With rVV10, we obtain for 1T-PtS2 a calculated minimum vertical gap between the valence and conduction bands of 0.67 eV.